Calculated properties

crystal & space group & system & functional & result \\
\hline
CdSe₃Zn₂ & Cc & - & r2SCAN and r2SCAN+rVV10 & static dielectric constant 10 \\
CaCu₄Ga₈ & I4/mmm & - & r2SCAN & reflectance (450 nm) 72 %; reflectance (550 nm) 74 %; reflectance (633 nm) 75 %; reflectance (650 nm) 76 % \\
Fr2NaRuF6 & Fm-3m & - & r2SCAN & sizes of spin moments (with spin-orbit coupling, Ru) 0.64 μB; net spin moment (with spin-orbit coupling) 0.99 μB per formula unit \\
CsHgN & C2/m & - & r2SCAN+rVV10 & quadrupole coupling size (N) 3.31 MHz; highest NQR line (N) 3.31 MHz \\
GaRuF6 & R-3 & - & r2SCAN & bulk over shear modulus 1.23; longitudinal sound speed 4.46 km/s; transverse sound speed 2.79 km/s; mean sound speed 3.07 km/s; Debye temperature 400 K; minimum lattice thermal conductivity 1.1 W/(m K) \\
PdCoSi2 & P21 & - & mBEEF & density of states within about 0.2 eV of the Fermi level 0.405 states/eV per atom \\
Ba₃Cl₈Pb & I4/mmm & - & r2SCAN+rVV10 & energy above hull 26 meV/atom; cohesive energy 4.30 eV/atom; density 4.01 g/cm³; formation energy with spin-orbit coupling -2.585 eV/atom \\
BaLa₂O₅Pt & P4/mbm & temperature: 300, mass of: Ba, mass: 40.0 & Boltzmann equation in r2SCAN, with Ba's mass set to 40 & mean lattice thermal conductivity at 300 K by the Boltzmann equation in r2SCAN, with one element's mass changed 2.75 W/(m K); lattice thermal conductivity in its best direction at 300 K by the Boltzmann equation in r2SCAN, with one element's mass changed 3.16 W/(m K); lattice thermal conductivity in its worst direction at 300 K by the Boltzmann equation in r2SCAN, with one element's mass changed 2.55 W/(m K); ratio of the best direction's lattice thermal conductivity to the worst's at 300 K by the Boltzmann equation in r2SCAN, with one element's mass changed 1.24; mean lattice thermal conductivity with one isotope of each element at 300 K by the Boltzmann equation in r2SCAN, with one element's mass changed 2.76 W/(m K); mean width of the phonons, as a share of their frequency, at 300 K by the Boltzmann equation in r2SCAN, with one element's mass changed 3.20 % \\
Rh3SnTe5 & P2/m & - & r2SCAN & resistivity times mean free path along worst axis 94.0 ×10⁻¹⁶ Ω m² \\
Ca₃Mg₄Sn₄ & Immm & tin-119 Mössbauer spectra & r2SCAN & mean isomer shift against CaSnO3 or SnO2 1.81 mm/s \\
cubic HfC(100)/hexagonal NbSi₂(10-10) junction & - & - & r2SCAN+rVV10 & work of separation 2.59 J/m²; shortest distance across 1.94 Å; contact potential 0.505 eV \\
Ni₅Si₂Sr & Immm & - & r2SCAN & colour CIELAB (L*) 81; colour CIELAB (a*) 1; colour CIELAB (b*) 7; colour CIELAB (C*) 7 \\
Mo₅Nb₆Pd & Immm & - & r2SCAN & elastic constant (C11) 329 GPa; elastic constant (C12) 139 GPa; elastic constant (C13) 189 GPa; elastic constant (C22) 381 GPa; elastic constant (C23) 139 GPa; elastic constant (C33) 332 GPa \\
As₂BaCrO₈ & C2/m & - & r2SCAN+U & highest phonon frequency 911 cm-1; mean phonon frequency 394 cm-1; Debye temperature of the mean phonon frequency 756 K; widest phonon gap 127 cm-1; zero point energy 73.2 meV/atom; isochoric specific heat at 298 K 0.466 J/(g K) \\
CaCuGe₂Zn & I-4m2 & - & PBEsol & bulk modulus 79 GPa \\
BiCaO₆Sb & P-31c & n-type carriers & HSE06 + spin-orbit coupling & Seebeck coefficient at 900 K (doping 1e+18 per cm³) -543 μV/K; Seebeck coefficient at 900 K (doping 1e+19 per cm³) -347 μV/K; Seebeck coefficient at 900 K (doping 1e+20 per cm³) -165 μV/K \\
Bi₆CaPd₆ & Immm & - & r2SCAN & states at the Fermi level per eV per atom of its element (Ca 3d) 0.46; states at the Fermi level per eV per atom of its element (Pd 4d) 0.36; states at the Fermi level per eV per atom of its element (Bi 6s) 0.068; states at the Fermi level per eV per atom of its element (Bi 6p) 0.53 \\
Pb₃S₄Sn & P2₁/m & neutral S vacancy (next to 5 Pb and 1 Sn), 32-atom cell & HSE06 & calculated widest gap near the Fermi level 0.754 eV; calculated gap between filled and empty levels 0.754 eV \\
HfNiZn & P-62m & - & r2SCAN & plasma frequency 3.96 eV; rms Fermi velocity 3.83 ×10⁵ m/s; resistivity times mean free path 13.0 ×10⁻¹⁶ Ω m²; lowest plasma frequency 3.31 eV; highest plasma frequency 5.02 eV; resistivity times mean free path along best axis 8.19 ×10⁻¹⁶ Ω m² \\
GaAlP2 & R3m & Cr on Ga's site & r2SCAN with HSE06 band edges & emission width at 300 K (hole capture at charge -1) 0.23 eV \\
Pd₃Ti & P6₃/mmc & (0001) surface plane & LDA & work function 5.3 eV \\
Nb₆SbTa₅ & Immm & - & r2SCAN & unscreened plasma energy of free electrons 4.25 eV; least unscreened plasma energy over polarisations 3.48 eV; lowest plasmon 21.03 eV; plasmonic quality −ε1/ε2 at 633 nm 0.31; sunlight absorbed by an opaque piece 36 %; daylight through a 10 nm film 26 % \\
Dy₂Rh₃Si₅ & C2/c & - & r2SCAN & volume 16 Å³ per atom \\
BiInO4 & P2/c & - & r2SCAN+rVV10 & magnetic moment 0.0 μB per atom \\
BaGaIn₂Pd₂ & P4/mmm & - & r2SCAN & elastic constant (C11) 168 GPa; elastic constant (C12) 27.0 GPa; elastic constant (C13) 24.3 GPa; elastic constant (C33) 87.1 GPa; elastic constant (C44) 24.9 GPa; elastic constant (C66) 6.6 GPa \\
GeMgNiO₄ & Pnma & (121) surface plane & r2SCAN+U & surface energy 1.4 J/m² \\
C54 TiSi2 & Fddd & (110) surface, 4.1 Å film & rMS-RPBEl & density of states within about 0.2 eV of the Fermi level 0.385 states/eV per atom \\
cubic barium metastannate & - & neutral interstitial Cu, 40-atom cell, from the pure elements & PET-MAD-S 1.6 (machine-learned potential) & formation energy 3.4 eV \\
pyrite copper ditelluride & - & (110) surface plane, top layer half a layer of Te, then CuTe, Te and CuTe & r2SCAN & tensile surface stress averaged over directions 0.8 N/m \\
Al₃CuHf₂ & Cm & - & r2SCAN & reflectance (450 nm) 47 %; reflectance (550 nm) 49 %; reflectance (633 nm) 49 %; reflectance (650 nm) 49 % \\
AlNa₃Sb₂ & Ibam & - & r2SCAN+rVV10 & volume 28 Å³ per atom \\
CaBi2(O2)(PO4)2 & Fdd2 & - & r2SCAN & quadrupole coupling size (Bi) 173 MHz; highest NQR line (Bi) 26.7 MHz; field gradient Vzz (P) -1.53 ×10²¹ V/m²; field gradient's asymmetry (P) 0.18 \\